h-boron nitride, Ni substituting for B; r2SCAN+rVV10 with HSE06 band edges; zero phonon line (electron capture at charge 0) 2.80 eV; relaxation energy (electron capture at charge 0) 0.38 eV; mean phonon energy (electron capture at charge 0) 122 meV; classical barrier to nonradiative capture (electron capture at charge 0) 3.89 eV; emission peak if radiative (electron capture at charge 0) 2.43 eV; emission width at 300 K (electron capture at charge 0) 0.51 eV
YAG (yttrium aluminum garnet), Ti substituting for Y; DD-RSH-CAM; zero phonon line (electron capture at charge +1) 4.98 eV; relaxation energy (electron capture at charge +1) 1.24 eV; mean phonon energy (electron capture at charge +1) 78 meV; lower bound on the Huang Rhys factor (electron capture at charge +1) 16.0; classical barrier to nonradiative capture (electron capture at charge +1) 2.80 eV; emission peak if radiative (electron capture at charge +1) 3.73 eV